Compound  Space group  Functional  Unit cell volume (hexagonal axes) [Å³]  Number of atoms in the cell
rhombohedral Ni4PdCo2  R-3m  PBE  244.9  21